DFT results

## vanadium pentoxide (C2/m)
r2SCAN+rVV10 with HSE06 band edges results
p-type doping limit above the VBM: 1.93 eV
n-type Fermi-level limit below the conduction band edge: -0.55 eV

## CdGa4Sb4Se (R3m)
r2SCAN+rVV10 with HSE06 band edges results
p-type doping limit above the VBM: -0.47 eV
n-type Fermi-level limit below the conduction band edge: -0.04 eV

## orthorhombic SiSe2 (Ibam)
r2SCAN+rVV10 with HSE06 band edges results
p-type doping limit above the VBM: -1.02 eV

## Ca2ZrO4 (Pbam)
r2SCAN with HSE06 band edges results
remark: only lower bounds
p-type doping limit above the VBM: 1.57 eV
n-type Fermi-level limit below the conduction band edge: 0.33 eV

## beta-zinc diphosphide
r2SCAN with HSE06 band edges results
p-type doping limit above the VBM: -0.89 eV
n-type Fermi-level limit below the conduction band edge: -0.46 eV

## MgBeO2 (Pna21)
r2SCAN with HSE06 band edges results
remark: only lower bounds
p-type doping limit above the VBM: 0.62 eV

## In4Se3 (Pnnm)
r2SCAN+rVV10 with HSE06 band edges results
p-type doping limit above the VBM: 0.25 eV
n-type Fermi-level limit below the conduction band edge: -0.20 eV

## La3CoWO6S3 (P63/m)
r2SCAN with HSE06 band edges results
remark: only lower bounds
p-type doping limit above the VBM: 0.15 eV
n-type Fermi-level limit below the conduction band edge: 0.28 eV

## Mg2HgCdS4 (I-42m)
r2SCAN with HSE06 band edges results
p-type doping limit above the VBM: 0.34 eV
n-type Fermi-level limit below the conduction band edge: -0.10 eV

## wurtzite GaSb (P63mc)
r2SCAN+rVV10 with HSE06 band edges results
p-type doping limit above the VBM: -0.99 eV
n-type Fermi-level limit below the conduction band edge: -0.15 eV

## theta-Al2O3 (C2/m)
r2SCAN with HSE06 band edges results
remark: only lower bounds
p-type doping limit above the VBM: 0.48 eV
n-type Fermi-level limit below the conduction band edge: 0.47 eV

## Cu3NbSe2S2 (Cmm2)
r2SCAN with HSE06 band edges results
p-type doping limit above the VBM: -0.35 eV
n-type Fermi-level limit below the conduction band edge: 0.48 eV

## ZnSe2O5 (Pbcn)
r2SCAN with HSE06 band edges results
p-type doping limit above the VBM: 0.94 eV
n-type Fermi-level limit below the conduction band edge: 1.84 eV

## Pb5ZrTi4O15 (Cmm2)
r2SCAN with HSE06 band edges results
remark: only lower bounds
p-type doping limit above the VBM: 0.40 eV
n-type Fermi-level limit below the conduction band edge: 0.77 eV